Calculated properties

rhombohedral diantimony tritelluride by B3LYP (remark: it relaxed far from the starting structure) → volume of the conventional unit cell (hexagonal axes) 728.2 Å³, number of atoms in the cell 15
pyrite-type tin(IV) oxide by HSE06 hybrid DFT → cell volume V 131.6 Å³, number of formula units Z 4
monoclinic TaCuLi4O6 in #5 by r2SCAN meta-GGA → cell volume V (24 atoms) 216.2 Å³
hexagonal ZrNb2TaS8 in #187 by r²SCAN+D3(BJ) → volume of the conventional unit cell 242.9 Å³, number of atoms in the cell 12, volume per atom 20.24 Å³
orthorhombic NbTa2CN2 in #38 by GGA-PBE → cell volume 141.2 Å³, number of formula units Z 2
trigonal Al2PAs in #156 by PET-OMAD-S (machine-learned potential) → conventional cell volume 259.7 Å³, number of formula units Z 3
BaCdTe2 in P21/c by r²SCAN+rVV10 → volume of the conventional unit cell 605.0 Å³, number of formula units Z 4, volume per atom 37.81 Å³
Sc5Sb4Se in Immm by r2SCAN meta-GGA → volume of the conventional unit cell 489.0 Å³, number of formula units Z 2